{"formula": "Cs2NaLiTeSe", "sg": "I212121", "xc": "GGA-PBEsol", "static dielectric constant": 10.8}
{"formula": "SmBi₂O₄Br", "sg": "P4/mmm, no. 123", "case": "Se replacing Br", "xc": "the study of a defect (r2SCAN, against HSE06's band edges, with one trapped carrier's self-interaction removed)", "defect's formation energy in mid-gap, under the growth that favours it [eV]": 0.44}
{"formula": "ZnSnSbP", "sg": "Cc", "xc": "HSE06+SOC", "undoped carriers of each sign (600 K) [per cm³]": 1.9e+15, "undoped carriers of each sign (900 K) [per cm³]": 1e+17}
{"formula": "ZrZn₃", "sg": "P6₃/mmc, no. 194", "xc": "r²SCAN", "plasma frequency [eV]": 4.18, "rms Fermi velocity [×10⁵ m/s]": 5.01, "resistivity times mean free path [×10⁻¹⁶ Ω m²]": 15.6, "lowest plasma frequency [eV]": 4.03, "highest plasma frequency [eV]": 4.25, "resistivity times mean free path along best axis [×10⁻¹⁶ Ω m²]": 15.2}